DFT results

Cs4HF3 (Pm-3m) | r2SCAN+rVV10 (remark: without LO-TO splitting) | top zone-centre optical mode 562 cm⁻¹
Ag2O3 (#43) | r²SCAN (remark: without LO-TO splitting) | top zone-centre optical mode 578 cm⁻¹